compound & space group & theory & hole momentum relaxation time [fs] & hole mobility parallel to the c axis of a uniaxial crystal [cm²/Vs] & μh (best axis, full matrix elements) [cm²/Vs] & magnitude of the thermoelectric power α for hole doping of 10¹⁸ cm⁻³ within that model [μV K⁻¹] & valence-band DOS mass m*_DOS based on HSE06 band energies [mₑ] & basal-plane electron mobility (tetragonal, trigonal or hexagonal crystal) [cm²/Vs] \\
\hline
tetragonal As2Mg4PRb & No. 123 & PBEsol, with HSE06's band energies & 9 & 26 & 26 & 570 & 2.29 & 100 \\